- Au4GaSb (P-1): r²SCAN mean Bader basin volume (Au) 21.2 Å³, mean Bader basin volume (Ga) 13.5 Å³, mean Bader basin volume (Sb) 20.5 Å³
- Ba₄Ga₃Sn (#25): r²SCAN mean Bader basin volume (Ba) 33.9 Å³, mean Bader basin volume (Ga) 37.8 Å³, mean Bader basin volume (Sn) 45.3 Å³
- BaLaTcN₄ (#11): r²SCAN mean Bader basin volume (Ba) 26.6 Å³, mean Bader basin volume (La) 19.7 Å³, mean Bader basin volume (Tc) 11.5 Å³, mean Bader basin volume (N) 18.0 Å³
- Ba₃Sc₂Sb₄ (#12): r²SCAN+rVV10 mean Bader basin volume (Ba) 30.8 Å³, mean Bader basin volume (Sc) 14.3 Å³, mean Bader basin volume (Sb) 53.5 Å³